Mn3Al2B2 (#65) was studied in PBEsol+DMFT at 600 K with a fixed double counting, where its proportion of states on the magnetic ions at the poorer edge of the DMFT band gap, defined as 0 if the gap is absent or set by a broad band equals 0.00 % and its average long-lived magnetic moment of the Mn atoms from DMFT equals 1.50 μ_B.

CaCoN (P42/mmc) (double counting: following, bands: pbesol, kelvin: 600) was studied in PBEsol+DMFT at 600 K, where its proportion of states on the magnetic ions at the poorer edge of the DMFT band gap, defined as 0 if the gap is absent or set by a broad band equals 0.00 %.

NaSr3RuO6 (#167) (double counting: following, bands: r2scan, kelvin: 600) was studied in r2SCAN+DMFT at 600 K, where its proportion of states on the magnetic ions at the poorer edge of the DMFT band gap, defined as 0 if the gap is absent or set by a broad band equals 50 %.

V2SiC (#194) (double counting: fixed, bands: pbesol, kelvin: 600) was studied in PBEsol+DMFT at 600 K with a fixed double counting, where its proportion of states on the magnetic ions at the poorer edge of the DMFT band gap, defined as 0 if the gap is absent or set by a broad band equals 0.00 %.

CrNb11O12 (#139) (double counting: following, bands: r2scan, kelvin: 600) was studied in r2SCAN+DMFT at 600 K, where its proportion of states on the magnetic ions at the poorer edge of the DMFT band gap, defined as 0 if the gap is absent or set by a broad band equals 0.00 %.

Within PBEsol+DMFT at 600 K with a fixed double counting, TiTa4B6 (#65) is found to have a proportion of states on the magnetic ions at the poorer edge of the DMFT band gap, defined as 0 if the gap is absent or set by a broad band of 0.00 %.

ZrCoRh2 (#139) (double counting: fixed, bands: r2scan, kelvin: 600) was studied in r2SCAN+DMFT at 600 K with a fixed double counting, where its proportion of states on the magnetic ions at the poorer edge of the DMFT band gap, defined as 0 if the gap is absent or set by a broad band equals 0.00 %.

Within r2SCAN+DMFT at 600 K with a fixed double counting, ZrTiMn4 (P63mc) (double counting: fixed, bands: r2scan, kelvin: 600) is found to have a proportion of states on the magnetic ions at the poorer edge of the DMFT band gap, defined as 0 if the gap is absent or set by a broad band of 0.00 %.

Within PBEsol+DMFT at 600 K with a fixed double counting, MnPtAl (P63/mmc) is found to have a proportion of states on the magnetic ions at the poorer edge of the DMFT band gap, defined as 0 if the gap is absent or set by a broad band of 0.00 %.

Within r2SCAN+DMFT at 600 K with a fixed double counting, WMnIr2 (#25) (double counting: fixed, bands: r2scan, kelvin: 600) is found to have a proportion of states on the magnetic ions at the poorer edge of the DMFT band gap, defined as 0 if the gap is absent or set by a broad band of 0.00 %.

Tb6CrTe2 (P-62m) (double counting: fixed, bands: r2scan, kelvin: 600) was studied in r2SCAN+DMFT at 600 K with a fixed double counting (remark: 4f levels left out), where its proportion of states on the magnetic ions at the poorer edge of the DMFT band gap, defined as 0 if the gap is absent or set by a broad band equals 0.00 %.

Within PBEsol+DMFT at 600 K with a fixed double counting, CoGe2 (#64) (double counting: fixed, bands: pbesol, kelvin: 600) is found to have a proportion of states on the magnetic ions at the poorer edge of the DMFT band gap, defined as 0 if the gap is absent or set by a broad band of 0.00 %.

Within r2SCAN+DMFT at 600 K with a fixed double counting, Nb3MoMn8Sn4 (#221) (double counting: fixed, bands: r2scan, kelvin: 600) is found to have a proportion of states on the magnetic ions at the poorer edge of the DMFT band gap, defined as 0 if the gap is absent or set by a broad band of 0.00 %.

Ti3Nb2Ge3 (#193) (double counting: fixed, bands: r2scan, kelvin: 600) was studied in r2SCAN+DMFT at 600 K with a fixed double counting, where its proportion of states on the magnetic ions at the poorer edge of the DMFT band gap, defined as 0 if the gap is absent or set by a broad band equals 0.00 %.

Co3Ga4 (#166) was studied in r2SCAN+DMFT at 600 K with a fixed double counting, where its proportion of states on the magnetic ions at the poorer edge of the DMFT band gap, defined as 0 if the gap is absent or set by a broad band equals 0.00 %.

Within r2SCAN+DMFT at 600 K with a fixed double counting, Mn2FeB2 (P4/mbm) is found to have a proportion of states on the magnetic ions at the poorer edge of the DMFT band gap, defined as 0 if the gap is absent or set by a broad band of 0.00 %.